Calculated properties

At the r²SCAN+U and HSE06 level, FeNbF6 (space group P-1) shows a max. polar LO freq. of 670 cm-1.

At the r²SCAN+rVV10 with HSE06 band edges level, a Fe dopant on a Ge site in Cs2RbGe2Br7 (space group C2/m) (in equilibrium with the phases into which the crystal would decompose) shows a formation energy at the VBM for charge state +1 of 0.44 eV, a formation energy at the VBM for charge state 0 of 0.14 eV, a formation energy at the VBM for charge state -1 of 1.94 eV and a formation energy at the VBM for charge state -2 of 4.34 eV.

At the HSE06 with spin–orbit coupling level, electrons in LuSF (space group R-3m) shows a peak relaxation-time-normalized power factor at 300 K of 12 ×10¹⁰ W/(m K² s), a peak relaxation-time-normalized power factor at 600 K of 32 ×10¹⁰ W/(m K² s) and a peak relaxation-time-normalized power factor at 900 K of 56 ×10¹⁰ W/(m K² s).

According to r²SCAN+rVV10, Zn0.5In0.29Ga0.21Ox glass (remark: a learned potential made the glass) has an electronic dielectric constant of 4.19 and a static dielectric constant κ of 13.7.

At the r2SCAN level, Nb5Mn (space group P4/mmm) shows a shear modulus of 26.7 GPa, a modulus of elasticity in tension of 75.4 GPa, a Poisson ratio (ν) of 0.41, a mass density of 8.35 g/cm^3, a bulk modulus (K) of 144 GPa and a universal elastic anisotropy (AU) of 1.2.

According to r2SCAN, an Y2Sc2Ge2N(100) slab (space group I4/mmm) (4.3 Å film) has a surface formation energy of 1.4 J m-2.

According to r²SCAN+rVV10 with HSE06 band edges, a Sn dopant on an As site in orpiment (arsenious sulfide) (site 4e at 0.38 0.18 0.01) has a number of unpaired electrons in the +1 charge state of 0.00, a number of unpaired electrons in the 0 charge state of 1 and a number of unpaired electrons in the -1 charge state of 0.00.

At the r²SCAN+rVV10 and r²SCAN level, HgTe (space group P3221) (remark: signs depend on the cell's orientation) shows a piezoelectric stress constant (e11) of 0.42 C m⁻² and a piezoelectric stress constant (e14) of -0.78 C m⁻².